First-principles data

## Ag1 In1 Te3 Zn1 (space group Cm)
DFT-r2SCAN results
lattice thermal conductivity along the most conductive direction at room temperature (BTE, r2SCAN): 2.84 W/mK